Calculated properties

r2SCAN+rVV10 run on Cs2Cd2Te2S in C2/m finished: elastic shear modulus = 10.5 GPa, Young's modulus of elasticity = 27.1 GPa, Poisson's ratio = 0.29, volumetric mass density = 5.01 g/cm³, inverse volume compressibility = 21.1 GPa, universal anisotropy index A^U = 0.99
DFT-r2SCAN run on CaAg8Bi3 in P3m1 finished: elastic shear modulus = 17.3 GPa, Young's modulus of elasticity = 48.2 GPa, Poisson's ratio = 0.39, volumetric mass density = 9.77 g/cm³, inverse volume compressibility = 72.5 GPa, universal anisotropy index A^U = 0.71
r2SCAN+rVV10 run on monoclinic La₄PTeSe₂ in P2/m finished: elastic shear modulus = 37.7 GPa, Young's modulus of elasticity = 96.1 GPa, Poisson's ratio = 0.27, volumetric mass density = 6.15 g/cm³, inverse volume compressibility = 70.7 GPa, universal anisotropy index A^U = 2.0
DFT-r2SCAN run on hexagonal CaCu₂Al₃ in P6/mmm finished: elastic shear modulus = 68 GPa, Young's modulus of elasticity = 163 GPa
r2SCAN+rVV10 run on Ba2MgAsP in Cmc21 finished: elastic shear modulus = 23.6 GPa, Young's modulus of elasticity = 59.2 GPa, Poisson's ratio = 0.25, volumetric mass density = 4.32 g/cm³, inverse volume compressibility = 40.0 GPa, universal anisotropy index A^U = 0.44
r2SCAN+rVV10 run on tetragonal MgCd₃Te₄ in I-42m finished: elastic shear modulus = 13 GPa, Young's modulus of elasticity = 36 GPa
DFT-r2SCAN run on tetragonal BeZnSn₂As₄ in I-4 finished: elastic shear modulus = 40.7 GPa, Young's modulus of elasticity = 101 GPa, Poisson's ratio = 0.24, volumetric mass density = 5.35 g/cm³, inverse volume compressibility = 65.1 GPa, universal anisotropy index A^U = 0.46
DFT-r2SCAN run on tetragonal La₃Mn₂N₆ in I4/mmm finished: elastic shear modulus = 77.7 GPa, Young's modulus of elasticity = 201 GPa, Poisson's ratio = 0.29, volumetric mass density = 6.75 g/cm³, inverse volume compressibility = 160 GPa, universal anisotropy index A^U = 0.60